First-principles data

BaGdAu2Ge2 (P-3m1, no. 164) by r2SCAN meta-GGA → density 9.39 g/cm3, cohesive energy of the solid 4.25 eV per atom, electronic DOS g(EF) 0.35 per eV per atom
BaMn3O6 (C2/m) by r2SCAN meta-GGA → largest local moment 3.17 μB, volume magnetization μ0M 0.39 T, abs(P(EF)) 34 %, energetic preference for ferromagnetism over the lowest-lying alternative ordering -21 meV per magnetic atom
SiTi3N2 (Amm2, no. 38) by PET-OMat-S (machine-learned potential) → lowest Γ-point phonon frequency excluding acoustic modes (imaginary reported as negative) 72.23 cm^-1
hexagonal WC (P-6m2, no. 187) by r2SCAN meta-GGA → ρ(300 K) 12.8 μΩ·cm; vs measured: resistivity 19.2 μΩ cm (printed as conductivity)